Computed values

formula & space group & system & theory & remark & N_unpaired (q = 0) & N_unpaired (q = -1) \\
\hline
Sn2TiO4 & P42/mbc, No. 135 & substitutional nitrogen impurity at the oxygen site (NO), 8h position, fractional coordinates 0.1, 0.62, 0 & r2SCAN with HSE06 band edges & further charges may be stable & 1 & 0.00 \\